DFT results

## Fe3PdO (No. 221)
r2SCAN results
unit cell volume (5 atoms): 58.93 Å³

## ScZrN2 (No. 123)
PET-OMAD-S (machine-learned potential) results
unit cell volume (Z = 1): 45.70 Å³
volume per atom: 11.42 Å³